[r2SCAN with HSE06 band edges] SrZrO3 (Pnma), interstitial Zr (remark: further charges may be stable): zero phonon line (hole capture at charge +2) = 4.14 eV, relaxation energy (hole capture at charge +2) = 0.92 eV, emission peak if radiative (hole capture at charge +2) = 3.22 eV, emission width at 300 K (hole capture at charge +2) = 0.59 eV
[HSE06] Sr2Cu4GeP3 (#115), neutral point defect V_Sr, 40-atom cell, chemical potentials of the pure elements (remark: doubtful: it includes the strain energy of another functional's geometry): formation energy = 4.0 eV
[r²SCAN] MoIrPt (#44), Ir-193 Mossbauer data: isomer shift against Ir metal (Ir) = 0.42 mm/s
[r²SCAN] Sm2Ir3Ge5 (#72): absorption of a small sphere in water (400 to 700 nm) = 12 μm²/μm³, absorption of a small sphere in water (700 to 1350 nm) = 6.5 μm²/μm³
[r²SCAN] monoclinic ReO2 (P21/c): field gradient Vzz (Re) = 7.28 ×10²¹ V/m², field gradient's asymmetry (Re) = 0.17, quadrupole coupling size (Re) = 342 MHz, highest NQR line (Re) = 102 MHz
[PET-OMat-S (machine-learned potential)] Pd5ZnAl2 (#65): formation energy = -0.7 eV per atom
[r2SCAN+U] (331) fluorite-type CoF2 surface, top layer half a plane of F, then half a plane of Co, half a plane of F and F: surface energy = 0.7 J/m²
[r2SCAN+rVV10] Ac4SiS3 (#139): states at Fermi level with spin-orbit coupling = 0.37 per eV per atom
[r²SCAN] PrCuSn2 (#63) (remark: 4f moments left out): net magnetic moment = 0.0 μB per atom
[r²SCAN] Ag2AuGe (#15): electrons per atom (filled shells, Ag 4d) = 9.8, band centre from the Fermi level (filled shells, Ag 4d) = -4.81 eV, electrons per atom (filled shells, Au 5d) = 9.7, band centre from the Fermi level (filled shells, Au 5d) = -4.88 eV, electrons per atom (filled shells, Ge 4s) = 1.7, band centre from the Fermi level (filled shells, Ge 4s) = -8.47 eV
[r²SCAN] (11-20) Ti3TaIn2C2 surface (#156), thickness t = 7.8 Å: calculated band gap = 0.0 eV
[r²SCAN] CuZr4S8 (F-43m): absorption of a small sphere in water (400 to 700 nm) = 13 μm²/μm³, absorption of a small sphere in water (700 to 1350 nm) = 2.1 μm²/μm³
[PBEsol] stannite-type Cu2CdSiTe4, biaxially strained by +2% in the (110) plane: lowest optical phonon at the zone centre (negative if imaginary) = 43.85 cm⁻¹
[HSE06] HfRuSi (Pnma): calculated band gap = 0.0 eV
[HSE06 with spin–orbit coupling] HgCd2SeS2 (Cmc21): undoped carriers of each sign (900 K) = 6.6e+15 per cm³
[PET-OMat-S (machine-learned potential)] Cu2SiSe3 (#44), at 2 gigapascals: lowest optical phonon at the zone centre (negative if imaginary) = 52.59 cm⁻¹